Simulation summary

orthorhombic Si7O4N6 in No. 36 was studied in r²SCAN, where its total magnetic moment per formula unit equals 0.00 μB.
Within r²SCAN, hexagonal titanium niobium boride (TiNbB4) in No. 191 is found to have a total magnetic moment per formula unit of 0.00 μB.
orthorhombic rubidium platinum selenide (Rb2Pt3Se4) in No. 70 was studied in r2SCAN+rVV10, where its total magnetic moment per formula unit equals 0.00 μB.
Within r²SCAN, orthorhombic iron nickel platinum germanide (Fe2NiPtGe8) in No. 71 (remark: another spin order may be lower) is found to have a total magnetic moment per formula unit of 2.10 μB.
Within r2SCAN+rVV10, NiPt3Te8 in C2/m is found to have a total magnetic moment per formula unit of 0.74 μB.
Within r²SCAN, tetragonal Ti-W-Ni compound Ti2W3Ni in No. 123 is found to have a total magnetic moment per formula unit of 0.00 μB.
Within r2SCAN+U, trigonal manganese iridium oxide (Mn2IrO6) in No. 150 is found to have a total magnetic moment per formula unit of 5.00 μB.
rhombohedral tantalum carbosulfide in No. 166 was studied in HSE06+D3, where its total magnetic moment per formula unit equals 0.00 μB.
Within r2SCAN+rVV10, rhombohedral YZnPO in No. 166 is found to have a total magnetic moment per formula unit of 0.00 μB.
Within r2SCAN+rVV10, triclinic CuSi8As8S7 in No. 1 is found to have a total magnetic moment per formula unit of 0.00 μB.
Within r²SCAN, monoclinic Cr-Fe compound Cr3Fe in No. 10 is found to have a total magnetic moment per formula unit of 0.00 μB.
triclinic GdB5O9 in No. 1 was studied in r²SCAN (remark: the magnetic order is undecided), where its total magnetic moment per formula unit equals 7.00 μB.
orthorhombic Sr3O2I2 in No. 62 was studied in r²SCAN, where its total magnetic moment per formula unit equals 0.00 μB.
Within r2SCAN+rVV10, monoclinic NbTeI3 in No. 13 is found to have a total magnetic moment per formula unit of 0.00 μB.
triclinic magnesium vanadium oxide (MgVO3) in No. 2 was studied in r²SCAN, where its total magnetic moment per formula unit equals 0.00 μB.
Within r2SCAN+rVV10, RhGe7Te16 in C2 is found to have a total magnetic moment per formula unit of 0.00 μB.
triclinic lanthanum nickel oxide (LaNiO4) in No. 2 was studied in HSE06 (remark: other calculations of this phase find no net moment), where its total magnetic moment per formula unit equals 1.00 μB.
tetragonal SrNi2GeSi in No. 107 was studied in GGA-PBEsol, where its total magnetic moment per formula unit equals 0.00 μB.
Within r²SCAN, rhombohedral Bi2TeS2 in No. 166 is found to have a total magnetic moment per formula unit of 0.00 μB.
trigonal Dy2MgO2Cl4 in No. 164 was studied in r2SCAN+rVV10 (remark: 4f moments left out), where its total magnetic moment per formula unit equals 0.00 μB.
trigonal NaTaSeS in No. 156 was studied in r²SCAN, where its total magnetic moment per formula unit equals 0.00 μB.
Within HSE06, glaserite-type Na2BaMg(PO4)2 in No. 164 is found to have a total magnetic moment per formula unit of 0.00 μB.
WCo4Al5 in P4/mmm was studied in HSE06 (remark: another spin order may be lower), where its total magnetic moment per formula unit equals 1.91 μB.
orthorhombic Pd-Sn-Bi compound Pd2SnBi2 in No. 62 was studied in r2SCAN+rVV10, where its total magnetic moment per formula unit equals 0.00 μB.